We ran r2SCAN + spin-orbit coupling on chalcopyrite BeSnAs₂ [I4̄2d] (remark: The undoped crystal's own electrons and holes change the coefficient by 10 μV/K or more up to 10¹⁸ per cm³ at 900 K, and the second set's often at heavier doping and lower temperature too. Those values hang on the gap, and on giving electrons and holes the same relaxation time. r2SCAN usually makes a gap too narrow. HSE06 gives these bands a gap of 1.22 eV) and found that its intrinsic carrier concentration n_i at T = 600 K is 6.4e+15 cm⁻³ and its intrinsic carrier concentration n_i at T = 900 K is 2.6e+17 cm⁻³.
We ran r2SCAN+rVV10 on hexagonal Br4 Dy1 Gd1 H2 [P6̄m2] and found that its electron DOS effective mass is 26 m_0, its N_c at 300 K is 3.4e+21 cm⁻³, its gap to the next-higher conduction band in the same spin channel is 0.00 eV, its m_h* is 1.4 m_0, its DOS effective mass m*_DOS (holes) is 1.7 m_0 and its N_v at 300 K is 5.8e+19 cm⁻³.
We ran r2SCAN+rVV10 on trigonal Au3 Se2 Tl1 [P3̄m1] and found that its density is 10.05 g cm⁻³, its energy above the convex hull of competing phases is 101 meV/atom and its cohesive energy E_c is 3.28 eV per atom.
We ran HSE06 on orthorhombic F3 Na1 Pb1 [Pnma] and found that its calculated energy gap is 5.8 eV.
When monoclinic Ba1 Ca4 Te5 [C2/m] is calculated with r2SCAN+rVV10, the single-crystal elastic constant C46 is -8.1 GPa.
When orthorhombic Al4 Co1 Rh1 Y2 [Amm2] is calculated with r2SCAN, the avg. Bader vol. (Y) is 16.0 Å^3, the avg. Bader vol. (Co) is 28.0 Å^3, the avg. Bader vol. (Rh) is 32.6 Å^3 and the avg. Bader vol. (Al) is 13.4 Å^3.
We ran r2SCAN+rVV10 on Rb2LiGdI6 [Fm-3m] and found that its calculated energy gap is 2.5 eV.
We ran r2SCAN + spin-orbit coupling on negative charge carriers (e⁻) in PbFCl-type LaSF and found that its maximum S²σ/τ at 300 K is 3.3 ×10¹⁰ W/(m K² s), its maximum S²σ/τ at 600 K is 9.2 ×10¹⁰ W/(m K² s) and its maximum S²σ/τ at 900 K is 16 ×10¹⁰ W/(m K² s).